Calculated properties

| compound | symmetry | method | Sommerfeld constant γ from r2SCAN [mJ/(mol K²)] |
|---|---|---|---|
| NbV2Si | P42/mmc | r2SCAN with the coupling to phonons | 22.39 |
| NiIrSi | F-43m | r2SCAN with the coupling to phonons | 3.21 |
| Ti4GeN2 | Cmcm | r2SCAN with the coupling to phonons | 9.49 |
| Tm3Os | Pnma | r2SCAN with the coupling to phonons | 8.34 |
| PrZn2 | Imma | r2SCAN with the coupling to phonons | 10.79 |
| Pd3B | Pnma | r2SCAN with the coupling to phonons | 4.22 |
| BaPb | Cmcm | r2SCAN with the coupling to phonons | 1.49 |
| TcRu3 | P-6m2 | r2SCAN with the coupling to phonons | 11.96 |
| ZrRu3C | Pm-3m | r2SCAN with the coupling to phonons | 3.84 |
| Zr6NbN8 | Cm | r2SCAN with the coupling to phonons | 12.99 |
| TaBS | P-3m1 | r2SCAN with the coupling to phonons | 1.53 |
| Ti3Nb2Mo | P21/m | r2SCAN with the coupling to phonons | 24.47 |
| WMo3Re4 | C2 | r2SCAN with the coupling to phonons | 45.72 |
| ZrTiC | Imma | r2SCAN with the coupling to phonons | 2.68 |